We ran r2SCAN on the (110) face of cubic UPt4Au (#216) (terminated by 2 Pt over UPt2Au and, on the other side, terminated by UPt2Au over 2 Pt) and found that its average surface energy is 1.71 J m-2 and its mean tensile surface stress averaged over in-plane directions is 1.7 N/m.

When orthorhombic Hf8Co3Pd (#21) is calculated with r2SCAN, the Fermi-level DOS including spin-orbit effects is 0.63 per eV per atom.

When Na3Pm2HoSe6 (C2/m) is calculated with HSE06 (remark: 4f levels left out), the calculated direct gap Eg^dir is 3.00 eV.

We ran r2SCAN on hexagonal CoV3S6 (#182) and found that its highest spin moment in any atom-centred sphere is 2.01 Bohr magnetons and its energy of the lowest competing magnetic order relative to the lowest altermagnetic order is -47 meV per magnetic atom.

When tetragonal Ag2Au2Sn (#127) is calculated with r2SCAN, the EFG tensor eigenvalue Vzz for Ag is 5.04 ×10²¹ V/m², the ηQ(Ag) is 0.61, the EFG tensor eigenvalue Vzz for Sn is 9.92 ×10²¹ V/m² and the ηQ(Sn) is 0.00.

We ran r2SCAN+U on rhombohedral Co2Fe3Cr(PO4)6 (#146) and found that its V/N is 11.9 Å³ per atom.

When monoclinic Cu2SiS3 is calculated with r2SCAN with spin–orbit coupling (remark: The undoped crystal's own electrons and holes change the coefficient by 10 μV/K or more up to 10¹⁹ per cm³ at 900 K, and the second set's often at heavier doping and lower temperature too. Those values hang on the gap, and on giving electrons and holes the same relaxation time. r2SCAN usually makes a gap too narrow. HSE06 gives these bands a gap of 1.75 eV), the intrinsic σ/τ along the most conductive axis at 600 K is 0.0013 ×10¹⁸ per Ω m s, the intrinsic σ/τ along the most conductive axis at 900 K is 0.059 ×10¹⁸ per Ω m s, the undoped σ/τ along the second-best conducting axis at 600 K is 0.00030 ×10¹⁸ per Ω m s, the undoped σ/τ along the second-best conducting axis at 900 K is 0.014 ×10¹⁸ per Ω m s, the undoped σ/τ along the least conducting axis at 600 K is 0.00027 ×10¹⁸ per Ω m s and the undoped σ/τ along the least conducting axis at 900 K is 0.011 ×10¹⁸ per Ω m s.

We ran PBEsol on tetragonal UGeTe (#139) and found that its cell parameter a is 4.066 Å, its c is 16.84 Å, its crystallographic density Dx is 10.45 g cm⁻³ and its mean distance to the closest neighbouring atom is 2.943 Å. Experimentally, it has a = 4.11 Å (tetragonal) and a density of 9.81 g/cm³ (tetragonal, X-ray density).